Within AMSET without the carriers' screening of phonons (r2SCAN's bands fitted to HSE06's, with spin-orbit coupling), delafossite CuInO2 (R-3m) is found to have a μe (AMSET, 900 K) of 16 cm²/(V s), a (S²σ)_max (n-type, T = 900 K, AMSET) of 5.2 μW/(cm K²), a Seebeck coefficient calculated with AMSET at 900 K and an electron concentration of 10¹⁹ cm⁻³ of -333 μV K⁻¹, a zT_max (n-type, 900 K, assumed κ_lat) of 0.34, an electron mobility μe at 900 K along the second-highest-mobility axis (AMSET) of 17 cm²/(V s) and a polar optical phonon scattering rate of electrons in the pure crystal at 900 K of 219.0 per ps.
Ag2AuSn5P6 (Cm) was studied in AMSET without the carriers' screening of phonons (r2SCAN's bands fitted to HSE06's, with spin-orbit coupling), where its μe (AMSET, 900 K) equals 96 cm²/(V s), its (S²σ)_max (n-type, T = 900 K, AMSET) equals 38.1 μW/(cm K²), its Seebeck coefficient calculated with AMSET at 900 K and an electron concentration of 10¹⁹ cm⁻³ equals -387 μV K⁻¹, its zT_max (n-type, 900 K, assumed κ_lat) equals 2.00, its electron mobility μe at 900 K along the second-highest-mobility axis (AMSET) equals 90 cm²/(V s) and its polar optical phonon scattering rate of electrons in the pure crystal at 900 K equals 47.3 per ps.